Calculations on Ba2InBiO (P21/m) (at 300 K) with r2SCAN+rVV10 yield a κ$_L$ of 1.9 W/mK, a lattice thermal conductivity without isotope scattering of 1.9 W/mK, a κ$_{ph}$ with boundary scattering for 100 nm grains of 1.3 W/mK, a phonon thermal diffusivity of 1.6 mm²/s, an isochoric heat capacity per unit volume of 1.20 MJ/(m³ K) and a specific-heat-weighted anharmonic phonon linewidth in percent of frequency of 1.7.

Calculations on Ti$_6$Pt$_7$Ga$_{16}$ (Fm$\bar{3}$m) with DFT-r2SCAN yield a distance between the nearest platinum and gallium atoms of 2.51 Å and a distance between the nearest titanium and gallium atoms of 2.67 Å.

With HSE06 + SOC, we obtain for the interface of In$_{0.1875}$Al$_{0.8125}$As$_{0.9375}$P$_{0.0625}$ with GaAs, coherently strained to (001)-oriented GaAs a conduction-band edge of the second layer above that of the first layer of -0.139 eV, a valence-band edge of the first layer above that of the second layer of -0.431 eV, a theoretical band gap of the first layer of 1.875 eV and a theoretical band gap of the second layer of 1.304 eV.

With r2SCAN+rVV10 shifted to the HSE06 gap, we obtain for NaAlI$_4$ (Pnma) a refractive index n$_a$ at 589 nm of 1.98, a refractive index n along [010] at λ = 589 nm of 1.97 and a refractive index at 589 nm for light polarized along c of 1.97.

With DFT-r2SCAN, we obtain for Bi$_2$ZnO$_4$ (C2/m) a distance to the convex hull of 61 meV/atom, an E$_{coh}$ per atom of 3.81 eV per atom, a ρ of 8.62 g cm⁻³ and a formation enthalpy with spin-orbit coupling of -1.205 eV per atom.

Calculations on Cu$_2$V$_2$O$_7$ (C2/c) with DFT-r2SCAN yield a m$_e$* along b of 1.6 mₑ, an electron effective mass at 11° from [101] of 5.0 mₑ and an electron effective mass at 17° from [10$\bar{1}$] of 8.7 mₑ.

Calculations on Rb$_2$VS$_3$ (Cmcm) with r2SCAN+rVV10 yield a distance between the nearest vanadium and sulfur atoms of 2.16 Å and a distance between the nearest rubidium and sulfur atoms of 3.29 Å.

Calculations on CsAgGeF$_6$ (P312) with MN15-L yield an electron effective mass of 0.69 mₑ.